compound  space group  theory  remark  result
InBiSe₂  C2/m, #12  r²SCAN + spin-orbit coupling  The undoped crystal's own electrons and holes change the coefficient by 10 μV/K or more up to 10²⁰ per cm³ at 300 K, up to 10²⁰ at 600 K and up to 10²⁰ at 900 K, and the second set's often at heavier doping and lower temperature too. Those values hang on the overlap, and on giving electrons and holes the same relaxation time. r2SCAN can close a real gap. HSE06 gives these bands no gap  undoped carriers of each sign (300 K) 8.3e+19 per cm³; undoped carriers of each sign (600 K) 9.8e+19 per cm³; undoped carriers of each sign (900 K) 1.2e+20 per cm³
RuPS  P21/c  HSE06 + spin-orbit coupling  -  undoped carriers of each sign (600 K) 1.2e+15 per cm³; undoped carriers of each sign (900 K) 1.4e+17 per cm³
Ca₂SrSbN  P4/mmm, #123  r²SCAN + spin-orbit coupling  The undoped crystal's own electrons and holes change the coefficient by 10 μV/K or more up to 10¹⁸ per cm³ at 600 K and up to 10¹⁹ at 900 K, and the second set's often at heavier doping and lower temperature too. Those values hang on the gap, and on giving electrons and holes the same relaxation time. r2SCAN usually makes a gap too narrow. HSE06 gives these bands a gap of 0.87 eV  undoped carriers of each sign (300 K) 2.5e+14 per cm³; undoped carriers of each sign (600 K) 1.3e+17 per cm³; undoped carriers of each sign (900 K) 1.5e+18 per cm³
In₂Ag₂Te₃Se  C2, #5  HSE06 + spin-orbit coupling  -  undoped carriers of each sign (600 K) 4e+15 per cm³; undoped carriers of each sign (900 K) 1.1e+17 per cm³
ZnBa₂Sb₂  Ibam, #72  HSE06 + spin-orbit coupling  -  undoped carriers of each sign (300 K) 2.4e+14 per cm³; undoped carriers of each sign (600 K) 2.2e+17 per cm³; undoped carriers of each sign (900 K) 3e+18 per cm³
BiCuSCl2  Cmcm  r²SCAN + spin-orbit coupling  The undoped crystal's own electrons and holes change the coefficient by 10 μV/K or more up to 10¹⁹ per cm³ at 600 K and up to 10²⁰ at 900 K, and the second set's often at heavier doping and lower temperature too. Those values, of which some even have their sign reversed, hang on the gap, and on giving electrons and holes the same relaxation time. r2SCAN usually makes a gap too narrow. HSE06 gives these bands a gap of 1.26 eV  undoped carriers of each sign (300 K) 1.3e+16 per cm³; undoped carriers of each sign (600 K) 3.6e+18 per cm³; undoped carriers of each sign (900 K) 2.9e+19 per cm³
Nb₃TiO₆  R3̄, #148  HSE06 + spin-orbit coupling  -  undoped carriers of each sign (900 K) 2.1e+17 per cm³
arsenopyrite FeAsS  -  r²SCAN + spin-orbit coupling  The undoped crystal's own electrons and holes change the coefficient by 10 μV/K or more up to 10¹⁸ per cm³ at 600 K and up to 10²⁰ at 900 K, and the second set's often at heavier doping and lower temperature too. Those values, of which some even have their sign reversed, hang on the gap, and on giving electrons and holes the same relaxation time. r2SCAN usually makes a gap too narrow  undoped carriers of each sign (600 K) 3.4e+17 per cm³; undoped carriers of each sign (900 K) 9.8e+18 per cm³
MgB₂C₂  Pnnm, #58  r²SCAN + spin-orbit coupling  -  undoped carriers of each sign (900 K) 8.8e+15 per cm³
SnZnAs₂  R3m, #160  r²SCAN + spin-orbit coupling  The undoped crystal's own electrons and holes change the coefficient by 10 μV/K or more up to 10¹⁹ per cm³ at 300 K, up to 10²⁰ at 600 K and up to 10²⁰ at 900 K, and the second set's often at heavier doping and lower temperature too. Those values, of which some even have their sign reversed, hang on the gap, and on giving electrons and holes the same relaxation time. r2SCAN usually makes a gap too narrow. HSE06 gives these bands a gap of 0.04 eV  undoped carriers of each sign (300 K) 4.8e+18 per cm³; undoped carriers of each sign (600 K) 2.3e+19 per cm³; undoped carriers of each sign (900 K) 5.4e+19 per cm³